DFT results

formula & space group & system & method & remark & result \\
\hline
tetragonal Y$_2$Rh$_3$ZnSi$_4$ & P-4m2, No. 115 & - & DFT-r2SCAN & - & unscreened Drude ħω_p 4.45 eV; lowest principal unscreened plasma frequency 2.90 eV; lowest bulk plasmon energy 17.52 eV; Q$_{LSP}$ (−ε′/ε″) at 633 nm 0.43; opaque-surface solar absorptance α$_{sol}$ 39 %; visible light transmission (VLT) through a 10 nm film 39 % \\
(10-10) rhombohedral Al$_7$S$_{10}$ surface & R32, No. 155 & S (out of Al$_3$S) termination above half a layer of S, Al (out of AlS), AlS$_2$, S, S (out of AlS), half a layer of S, 3 Al (out of Al$_3$S) and S, from the bulk band edges & DFT-r2SCAN & - & surface electron affinity χ 3.6 eV \\
Ti4Ir2Si3Ge & Immm & - & DFT-HSE06 & - & mean density of states in a window of roughly ±0.4 eV centred on E$_F$ 0.307 states/eV per atom \\
tetragonal La$_2$Ag$_3$Al$_4$Sn & P-4m2, No. 115 & - & DFT-r2SCAN & - & (ρλ)_max (worst transport axis) 33.2 ×10⁻¹⁶ Ω m² \\
hexagonal CaPd$_2$Al & P6$_3$/mmc, No. 194 & - & DFT-r2SCAN & - & unscreened Drude ħω_p 6.25 eV; lowest principal unscreened plasma frequency 5.20 eV; lowest bulk plasmon energy 10.66 eV; Q$_{LSP}$ (−ε′/ε″) at 633 nm 1.4; opaque-surface solar absorptance α$_{sol}$ 29 %; visible light transmission (VLT) through a 10 nm film 54 % \\
tetragonal Sr$_5$Mg$_4$In$_4$ & I4/m, No. 87 & - & DFT-r2SCAN & - & C16 7.0 GPa \\
NaAlSeS & I212121 & - & DFT-r2SCAN & - & nearest-neighbour Al–S distance 2.26 Å; nearest-neighbour Al–Se distance 2.39 Å; nearest-neighbour Na–S distance 2.80 Å \\
C49-TiSi$_2$(010) contact on Si$_{0.5}$Ge$_{0.5}$(001) with S at the Ge or Si site of the interface & - & 1.62×10¹⁴ per cm² & DFT-r2SCAN & a nearly equal site gives another shift; a lone dopant may differ; an idealized interface; this method failed its lab check & n-type Schottky barrier Φ$_{Bn}$ 0.34 eV; hole Schottky barrier height 0.25 eV \\
cubic Y$_4$Rh$_7$Sn$_6$ & Im-3m, No. 229 & - & DFT-r2SCAN & - & heat of formation -0.9 eV atom⁻¹ \\
tetragonal Ti$_2$NbSi$_2$ & P4/mbm, No. 127 & $\mathrm{Mn_{Ti}}$, 1 in 12 & DFT-r2SCAN & - & lattice parameter a 6.691 Å; c 3.413 Å; average bond length at the dopant site (6 nearest neighbors) 2.580 Å; relative change in volume per atom -0.399 % \\
orthorhombic La$_2$Cu$_3$Au & Fmmm, No. 69 & - & DFT-r2SCAN & - & bulk modulus B 77 GPa \\
GaSn2Ge & I-42d & - & DFT-r2SCAN & - & mean ε2 over 800–2500 nm (interband only, no Drude term) 12 \\
Y3Si5 on Si(110), with segregated Pt & - & - & r²SCAN with HSE06 band edges & this method failed its lab check & n-type Schottky barrier 0.52 eV; p-type Schottky barrier 0.60 eV \\
cubic MgMoFe$_4$ & F-43m, No. 216 & - & DFT-r2SCAN & - & distance between nearest iron atoms 2.40 Å; nearest-neighbour Mg–Fe distance 2.83 Å; nearest-neighbour Mo–Fe distance 2.83 Å \\
Fr₂LiSbCl₆ & Fm3̄m & 121Sb Mössbauer spectrum & r²SCAN+rVV10 & - & δ(Sb) relative to InSb -10.80 mm/s; Sb quadrupole interaction eQV_zz 0.00 mm/s \\
hexagonal Zr (0001)/monoclinic GeS$_2$ (001) & - & - & r²SCAN+rVV10 & - & shortest film–substrate distance 2.47 Å; interface dipole Δ -0.432 eV \\